Computed values

- Mg₂InN (R-3m): PBEsol ΔHf -0.50 eV/atom
- Co₃RhPt₁₂ (P4/mmm): r2SCAN N(EF) with SOC 1.01 per eV per atom, E_coh (SOC) 5.15 eV/atom
- EuAmZrVO₆ (Cm): r2SCAN+U mean atomic volume 12.8 Å³ per atom
- Ta2Mn5AlB2 (P4/mbm): r2SCAN bulk modulus 190 GPa
- Ca₂MgAg₃ (P-3m1): r2SCAN g(EF) 0.51 per eV per atom
- C2/c LuNbO4(110) on I4/mmm Ca4As2O(001): r2SCAN+rVV10 work per unit area to separate the interface into two free surfaces 1.23 J/m2, minimum distance across the interface d_min 2.23 Å, dipole-induced potential shift at the interface -1.35 eV
- Rb4CaZn3F12 (Im-3m): r2SCAN electron density-of-states effective mass 0.51 mₑ, 300 K effective density of conduction-band states NC 9.1e+18 cm^-3, energy separation to the next conduction band 2.76 eV, mh* 1.5 mₑ, density-of-states mass md* for holes 1.4 mₑ, hole effective density of states (Nv) at 300 K 4.3e+19 cm^-3
- CsIn4Cl5 (C2/m): HSE06 theoretical minimum direct energy gap 2.66 eV, theoretical SOC-corrected band gap 2.58 eV
- LaAgPoS (R-3m): HSE06 theoretical minimum direct energy gap 2.02 eV, theoretical SOC-corrected band gap 1.22 eV, theoretical minimum vertical band gap in the presence of SOC 1.42 eV
- Mg₂GeSe₄ (Pnma): r2SCAN with HSE06 band edges p-type Fermi-level pinning energy relative to the valence band maximum 0.14 eV, n-type Fermi-level limit below the conduction band edge 0.33 eV
- C18H12CrN3O2 (P-1): r2SCAN+rVV10 CBM effective mass 9.00 mₑ
- FeRhAs₂ (Pmn2₁): HSE06 density of states within about 0.4 eV of the Fermi energy 0.211 states/eV per atom
- La₄Bi₂O₉ (P1): HSE06 high-frequency relative permittivity 3.82, n 1.95, birefringence 0.109, sub-gap reflectivity R 0.104, electronic polarisability 34.5 Å³ per formula unit
- cubic FeRh(110) on top of cubic Fe(110): r2SCAN+rVV10 work per unit area to separate the interface into two free surfaces 5.50 J/m2, minimum distance across the interface d_min 2.50 Å, Φ(FeRh) − Φ(Fe) 0.02 eV
- Zr₅CrSb₂ (I4/mcm): r2SCAN (remark: With all its spins parallel, the crystal lies 79 meV per spin above this order in r2SCAN, which is far less than in the model. So its spins don't follow the model, and none of these values can be relied on) mean sphere-integrated spin moment per Cr atom 2.85 μB
- crystalline Y/a-ZrO₂ interface, interfacial oxygen 4.5 nm⁻²: r2SCAN with HSE06 band edges (remark: a learned potential made the glass; doubtful) Schottky barrier Φp 4.422 eV
- TiTaCAs (P6₃mc): r2SCAN g(EF) 0.20 per eV per atom
- Bi12GeO20 (I23): r2SCAN (remark: without LO-TO splitting) highest Γ-point phonon frequency 709 cm^-1
- Nb₂Ni₂GeSi (P4mm), molybdenum at the niobium position (Mo_{Nb}) (next to 4 Ge, 4 Nb, 4 Ni and 1 Si), 1 out of 8: r2SCAN substitution energy 0.82 eV
- GdSn₃ (P4/mmm): PBEsol lattice parameter a 4.646 Å, lattice constant c 4.650 Å
- In7P6As (Cm), Sb substituting for P (site 6 of 6), 8.33% Sb: HSE06 lattice parameter a 18.40 Å, b-axis lattice constant 4.227 Å, lattice constant c 10.35 Å, mean dopant–neighbour distance over the 4 closest atoms 2.757 Å, lattice volume change on a per-atom basis 2.219 %
- Cu3PSe4 (I-42m), electrons: r2SCAN+SOC (remark: The undoped crystal's own electrons and holes change the coefficient by 10 μV/K or more up to 10¹⁸ per cm³ at 300 K, up to 10¹⁹ at 600 K and up to 10²⁰ at 900 K, and the second set's often at heavier doping and lower temperature too. Those values hang on the gap, and on giving electrons and holes the same relaxation time. r2SCAN usually makes a gap too narrow. HSE06 gives these bands a gap of 0.89 eV) Seebeck coefficient α for a doping density of 1e+18/cm³ at 300 K -415 uV/K, Seebeck coefficient α for a doping density of 1e+19/cm³ at 300 K -243 uV/K, Seebeck coefficient α for a doping density of 1e+20/cm³ at 300 K -90 uV/K, Seebeck coefficient α for a doping density of 1e+21/cm³ at 300 K -32 uV/K
- AgPbSeI (R3m): r2SCAN (remark: without LO-TO splitting) highest Γ-point phonon frequency 136 cm^-1
- MgS (R3m): r2SCAN lowest Γ-point phonon frequency excluding acoustic modes (imaginary reported as negative) 79.39 cm^-1, average high-frequency dielectric constant 3.759, n∞ (orientational average) 1.939, optical anisotropy Δn (ne − no) 0.014 [observed: MgS (B1, Fm-3m): refractive index = 2.271 (at 589 nm); MgS (rock-salt, Fm-3m): electronic permittivity = 5.11]
- cubic ZrPt₃: r2SCAN+D3(BJ) ΔHf -1.12 eV/atom [observed: ZrPt3 (P63/mmc): formation enthalpy = -552 kJ/mol (298 K)]
- (10-11) SrBi₂SnS₆ surface (R3), terminated by a half-occupied layer of S over Bi, S and S, from the bulk band edges: r2SCAN+rVV10 surface ionization potential (IP) 5.84 eV
- WFe₃Pd₁₂ (P4/mmm): r2SCAN average atomic basin volume of tungsten from Bader analysis 13.6 Å^3, average atomic basin volume of iron from Bader analysis 11.0 Å^3, average atomic basin volume of palladium from Bader analysis 15.5 Å^3
- half-Heusler ZrPtPb: PET-OMat-S (machine-learned potential) Voigt–Reuss–Hill shear modulus 56.43 GPa, aggregate Young's modulus Y (VRH) 146.2 GPa, stiffness matrix element C11 183.6 GPa, stiffness matrix element C12 86.58 GPa, stiffness matrix element C44 62.41 GPa, Poisson's ratio (Hill) 0.295
- CsAlF₄·2H₂O (C2/c): r2SCAN average net Bader charge per Cs atom 0.93 e, average net Bader charge per Al atom 2.63 e, average net Bader charge per O atom -1.37 e, average net Bader charge per H atom 0.67 e, average net Bader charge per F atom -0.88 e
- La₂ZnAl (Fm-3m): r2SCAN g(EF) 0.97 per eV per atom
- YZr4Co5 (P4/mmm): r2SCAN intensity reflection coefficient at 450 nm 51 %, intensity reflection coefficient at 550 nm 48 %, intensity reflection coefficient at 633 nm 45 %, intensity reflection coefficient at 650 nm 45 %
- antifluorite Na₂O, at a temperature of 300 K: r2SCAN third-order force as a percentage of the second-order force for classical thermal displacements 23, percentage share of four-phonon interactions in the scattering of heat-conducting phonons 12, percentage of lattice thermal conductivity from wave-like tunnelling 3